We ran r2SCAN meta-GGA on Ca2Au4GaAl3 (space group P-4m2) and found that its N(EF) with SOC is 0.39 per eV per atom. We ran rev-vdW-DF2 on KCu3S2 (space group C2/m, no. 12) and found that its ΔHf is -0.52 eV/atom. When gallium antimonate (space group P21/c, no. 14) is calculated with r2SCAN shifted to the HSE06 gap, the zero-frequency electronic refractive index is 1.94, the optical permittivity ε_opt is 3.75, the index of refraction n for 589 nm light is 1.97, the birefringence in the long-wavelength limit is 0.089, the optical birefringence at 589 nm is 0.086 and the Abbe no. is 35. We ran r2SCAN meta-GGA on SrMg9Pd3 (space group C2/m, no. 12) and found that its calculated VBM–CBM gap is 0.00 eV. When BaHo2ZnO5 (space group Pnma, no. 62) is calculated with r2SCAN meta-GGA, the ΔHf is -3.21 eV/atom. We ran r2SCAN meta-GGA on BaRh6B4 (space group P6/mmm, no. 191) and found that its shear modulus μ is 90 GPa and its elastic modulus (E) is 233 GPa. We ran r2SCAN+rVV10 with HSE06 band edges on ScAl3N4(010) [Cm] [wurtzite (11-20)] deposited on TlSe(110) [I4/mcm] and found that its barrier height for holes going from the film to the substrate is -1.61 eV and its barrier height for electrons going from the substrate to the film is 2.91 eV. We ran phonons alone in r2SCAN, at 300 K on Ba2CuGeSi2 (space group Imm2, no. 44) (spin-orbit: if heavy) and found that its ρph(300 K) is 90.51 μΩ cm and its electron λ_mfp(300 K) is 3.1 nm.